r²SCAN predicts that Ca2HfS4 (Cmmm) has a mean Bader charge on calcium atoms of 1.53 e, a mean Bader charge on hafnium atoms of 2.29 e and a mean Bader charge on sulfur atoms of -1.33 e.

r²SCAN predicts that MnAg₂Se₃ (C2/c) has a mean Bader charge on silver atoms of 0.38 e, a mean Bader charge on manganese atoms of 1.14 e and a mean Bader charge on selenium atoms of -0.63 e.

r²SCAN predicts that Au₁₇Ba₂ (R3̄m) has a mean Bader charge on barium atoms of 1.42 e and a mean Bader charge on gold atoms of -0.17 e.

r²SCAN predicts that Al₅PtRhLa (Imm2) has a mean Bader charge on lanthanum atoms of 1.54 e, a mean Bader charge on rhodium atoms of -4.10 e, a mean Bader charge on platinum atoms of -4.22 e and a mean Bader charge on aluminum atoms of 1.36 e.

r2SCAN+rVV10 predicts that La10Sb3Se7 (C2/m) has a mean Bader charge on lanthanum atoms of 1.56 e, a mean Bader charge on antimony atoms of -1.72 e and a mean Bader charge on selenium atoms of -1.49 e.

r2SCAN+rVV10 predicts that Cs6Cl5F (C2/m) has a mean Bader charge on cesium atoms of 0.86 e, a mean Bader charge on chlorine atoms of -0.85 e and a mean Bader charge on fluorine atoms of -0.89 e.

r2SCAN+rVV10 gives PbSrI₄ (P2/m) a mean Bader charge on strontium atoms of 1.53 e, a mean Bader charge on lead atoms of 1.01 e and a mean Bader charge on iodine atoms of -0.63 e.

r2SCAN+rVV10 predicts that Y4AsTe2S (P2/m) has a mean Bader charge on yttrium atoms of 1.69 e, a mean Bader charge on arsenic atoms of -2.08 e, a mean Bader charge on tellurium atoms of -1.45 e and a mean Bader charge on sulfur atoms of -1.80 e.

r2SCAN+rVV10 gives Li3CeSc2Te6 (C2/m) a mean Bader charge on lithium atoms of 0.90 e, a mean Bader charge on cerium atoms of 1.67 e, a mean Bader charge on scandium atoms of 1.71 e and a mean Bader charge on tellurium atoms of -1.30 e.

r²SCAN gives InAu₄Zr (Cmmm) a mean Bader charge on zirconium atoms of 1.83 e, a mean Bader charge on gold atoms of -0.67 e and a mean Bader charge on indium atoms of 0.87 e.

r²SCAN gives La₂OSe₂ (Ibam) a mean Bader charge on lanthanum atoms of 1.97 e, a mean Bader charge on oxygen atoms of -1.35 e and a mean Bader charge on selenium atoms of -1.29 e.

r2SCAN+rVV10 predicts that HfCuCsTe₃ (P2₁/m) has a mean Bader charge on cesium atoms of 0.77 e, a mean Bader charge on copper atoms of 0.18 e, a mean Bader charge on hafnium atoms of 1.85 e and a mean Bader charge on tellurium atoms of -0.94 e.

r²SCAN predicts that AlGaLa₆ (I4/mmm) has a mean Bader charge on lanthanum atoms of 0.46 e, a mean Bader charge on gallium atoms of -1.42 e and a mean Bader charge on aluminum atoms of -1.36 e.

r2SCAN+rVV10 predicts that C₁₂H₁₃CsO₉ (P1̄) has a mean Bader charge on cesium atoms of 0.92 e, a mean Bader charge on hydrogen atoms of 0.28 e, a mean Bader charge on carbon atoms of 0.57 e and a mean Bader charge on oxygen atoms of -1.26 e.

r²SCAN gives AlIn₄Y₅ (P4/mmm) a mean Bader charge on yttrium atoms of 1.39 e, a mean Bader charge on indium atoms of -1.38 e and a mean Bader charge on aluminum atoms of -1.40 e.

r2SCAN+rVV10 predicts that NpInI₆ (C2) has a mean Bader charge on indium atoms of 1.22 e, a mean Bader charge on neptunium atoms of 1.82 e and a mean Bader charge on iodine atoms of -0.51 e.

r²SCAN gives strontium orthosilicate (P2₁/m) a mean Bader charge on strontium atoms of 1.63 e, a mean Bader charge on silicon atoms of 3.28 e and a mean Bader charge on oxygen atoms of -1.63 e.

r²SCAN predicts that Hg₂P₃Cl (C2/c) has a mean Bader charge on mercury atoms of 0.40 e, a mean Bader charge on phosphorus atoms of -0.05 e and a mean Bader charge on chlorine atoms of -0.67 e.

r²SCAN gives MoAlLaO₆ (P312) a mean Bader charge on lanthanum atoms of 2.31 e, a mean Bader charge on aluminum atoms of 2.59 e, a mean Bader charge on molybdenum atoms of 2.90 e and a mean Bader charge on oxygen atoms of -1.30 e.

r²SCAN gives IrMg₂Ge₂ (P4/mbm) a mean Bader charge on magnesium atoms of 1.63 e, a mean Bader charge on iridium atoms of -1.42 e and a mean Bader charge on germanium atoms of -0.92 e.

r²SCAN predicts that Mg₅Sc₄Y (P4/mmm) has a mean Bader charge on yttrium atoms of 0.98 e, a mean Bader charge on scandium atoms of 0.90 e and a mean Bader charge on magnesium atoms of -0.92 e.

r²SCAN gives SnInAu₂La (P4/nmm) a mean Bader charge on lanthanum atoms of 1.61 e, a mean Bader charge on gold atoms of -1.11 e, a mean Bader charge on indium atoms of 0.37 e and a mean Bader charge on tin atoms of 0.23 e.

r2SCAN+rVV10 predicts that Pu₂ThRb₃Se₆ (C2/m) has a mean Bader charge on rubidium atoms of 0.79 e, a mean Bader charge on thorium atoms of 2.22 e, a mean Bader charge on plutonium atoms of 1.62 e and a mean Bader charge on selenium atoms of -1.30 e.

r2SCAN+rVV10 predicts that Rb5NpS6 (C2/m) has a mean Bader charge on rubidium atoms of 0.81 e, a mean Bader charge on neptunium atoms of 2.03 e and a mean Bader charge on sulfur atoms of -1.01 e.